Computed values

Q: What does HSE06 give for In2 Mg1 P2 [P6₃/mmc, No. 194]?
A: The calculated fundamental gap including spin–orbit effects is 0.00 eV.